- CuSeO3·2H2O (P212121): r2SCAN meta-GGA elastic constant (C44) 17.5 GPa, elastic constant (C55) 22.5 GPa, elastic constant (C66) 32.8 GPa